## SnTi2V (P4/mmm, tetragonal)
PET-OMat-S (machine-learned potential) results
volume of the conventional unit cell (4 atoms): 68.70 Å³
volume per atom: 17.17 Å³